Simulation summary

formula	symmetry	case	theory	remark	result
AcSeF	P6₃/mmc, #194	-	r²SCAN	-	energy above the hull (EAH) 0.0 meV atom⁻¹; cohesive energy of the solid 5.73 eV/atom; mass per unit volume 7.73 g/cm^3; spin-orbit-corrected formation energy per atom -3.418 eV/atom
P3221 SiO2(10-10) on Imma MgB7(011)	-	-	r²SCAN+rVV10	-	shortest interfacial contact distance 1.45 Å
disodium thiosulfate (Na₂S₂O₃)	P2₁/c, #14	fluorine replacing oxygen (FO), 4e Wyckoff site, (x, y, z) = (0.16, 0.7, 0.12)	HSE06	-	(−/+) charge transition level above the VBM 2.23 eV; (−/+) charge transition level below the CBM 3.46 eV
Sr₂HfZrAs₄	P2/m, #10	-	r²SCAN	-	mean net atomic charge of Sr from Bader analysis 1.39 e; mean net atomic charge of Hf from Bader analysis 1.89 e; mean net atomic charge of Zr from Bader analysis 1.85 e; mean net atomic charge of As from Bader analysis -1.63 e
Cu₃WSe₄	P4̄3m, #215	-	r²SCAN	-	interband contribution to ε2 at 0.5 eV 8.4; interband contribution to ε2 at 0.75 eV 1.5; interband contribution to ε2 at 1 eV 0.99; interband contribution to ε2 at 1.25 eV 0.09; interband contribution to ε2 at 1.5 eV 0.01; interband contribution to ε2 at 2 eV 3.6
Pm-3m HoHg(110) on I-42d CuAlTe2(110)	-	-	r²SCAN+rVV10	-	shortest interfacial contact distance 2.59 Å; interface dipole potential step ΔV -0.617 eV
ZnGa₂SiAs₄	I4̄2m, #121	oxygen replacing arsenic (OAs)	r²SCAN with HSE06 band edges	further charges may be stable	zero-phonon line (ZPL) for hole capture at q = 0 0.87 eV; E_rel (h⁺ capture at q = 0) 0.40 eV; average vibrational quantum for hole capture by a center of charge 0 20 meV; classical hole capture barrier (q = 0) 0.13 eV; PL band maximum ħω_max for radiative capture of a VBM hole in charge state 0 0.47 eV; PL FWHM (300 K, hole capture, initial charge 0) 0.35 eV
rock-salt CrN	Fm-3m	-	r²SCAN	-	average second-order on-site IFC of Cr atoms 258 N/m; average second-order on-site IFC of N atoms 240 N/m